Task: estimate the r2SCAN meta-GGA result for MoYN2 in No. 62.
Answer: cell volume V (Z = 4) 191.8 Å³

Task: estimate the DFT-LDA result for NaTl-type lithium aluminide.
Answer: cell volume V (Z = 8) 245.2 Å³

Q: What does r2SCAN meta-GGA give for delta-titanium(II) hydride?
A: The cell volume is 85.43 Å³ and the number of atoms in the cell is 12.

Q: What does r2SCAN+rVV10 give for GdNaTe2 in No. 166?
A: The cell volume (hexagonal axes) is 379.4 Å³, the number of formula units Z is 3 and the volume per atom is 31.62 Å³.

Task: estimate the SevenNet-l3i5 (machine-learned potential) result for TaGe in No. 62.
Answer: unit cell volume (Z = 4) 133.3 Å³ and volume per atom 16.67 Å³

Q: What does MACE-MPA-0 (machine-learned potential) give for K2NiF4-type Ca2GeO4 in I4/mmm?
A: The unit cell volume is 169.8 Å³ and the number of atoms in the cell is 14.

Task: estimate the r2SCAN+rVV10 result for Ba3Pd2As2 in Immm.
Answer: volume of the unit cell (Z = 2) 405.2 Å³

Task: estimate the EAM (force field) result for Ag2AuPt in No. 166.
Answer: unit cell volume (hexagonal axes, Z = 3) 192.8 Å³

Q: What does HSE06 hybrid DFT give for Mg3CdS4 in Pmn21?
A: The unit cell volume is 373.9 Å³ and the number of atoms in the cell is 16.

Q: What does r2SCAN+U give for V3(PO4)2 (vanadium(II) phosphate) in No. 166?
A: The volume of the unit cell (hexagonal axes, 39 atoms) is 402.5 Å³ and the volume per atom is 10.32 Å³.

Task: estimate the PET-MAD-S 1.6 (machine-learned potential) result for Pb3SnTe4 in C2/m.
Answer: cell volume (Z = 2) 552.5 Å³

Q: What does DFT (PBEsol) give for Ag3Mg2Ca in No. 123?
A: The cell volume (Z = 1) is 119.0 Å³.